First-principles data

LiYbCu₂P₂ (P3̄m1, no. 164) | r2SCAN meta-GGA | 5d orbital population per Yb atom (occupied states): 2.2 | 4f orbital population per Yb atom (occupied states): 13.5 | centre of gravity of the occupied Yb 4f states with respect to the Fermi energy: -0.75 eV | 3d orbital population per Cu atom (occupied states): 9.7 | centre of gravity of the occupied Cu 3d states with respect to the Fermi energy: -3.26 eV | 3p orbital population per P atom (occupied states): 4.2
GaAsO4·H2O (C2/c) | r2SCAN meta-GGA | 4s orbital population per Ga atom (occupied states): 0.5 | occupied Ga 4s band centre relative to the VBM: -6.74 eV | 4p orbital population per Ga atom (occupied states): 0.8 | occupied Ga 4p band centre relative to the VBM: -4.42 eV | 1s orbital population per H atom (occupied states): 0.4 | occupied H 1s band centre relative to the VBM: -7.21 eV